r2SCAN meta-GGA gives monoclinic CuZn₅ [Cm, no. 8] a shortest Zn–Zn distance of 2.58 angstrom and a NN Cu–Zn separation of 2.59 angstrom.
r2SCAN meta-GGA predicts that HoB2C2 [P4/mbm] has a NN B–C separation of 1.52 angstrom and a NN Ho–C separation of 2.66 angstrom.
r2SCAN meta-GGA predicts that LaZrPd2 [P4/mmm] has a NN Zr–Pd separation of 2.82 angstrom and a NN La–Pd separation of 3.30 angstrom.
r2SCAN meta-GGA gives orthorhombic La₂CuGe₃ [Fmmm, no. 69] a NN Cu–Ge separation of 2.34 angstrom and a NN La–Ge separation of 3.26 angstrom.
r2SCAN meta-GGA predicts that BiCuO2 [Immm] has a NN Cu–O separation of 1.82 angstrom and a NN Bi–O separation of 2.18 angstrom.
r2SCAN meta-GGA predicts that tetragonal Sc₅HfAl₄ [P4/mmm, no. 123] has a NN Sc–Al separation of 2.92 angstrom and a NN Sc–Hf separation of 3.14 angstrom.
r2SCAN meta-GGA predicts that hexagonal K₂CeSi₃O₉ [P6₃/m, no. 176] has a NN Si–O separation of 1.61 angstrom, a NN Ce–O separation of 2.25 angstrom and a NN K–O separation of 2.79 angstrom.
r2SCAN meta-GGA gives TaMnNi14 [P4/mmm] a shortest Ni–Ni distance of 2.46 angstrom, a NN Mn–Ni separation of 2.51 angstrom and a NN Ta–Ni separation of 2.51 angstrom.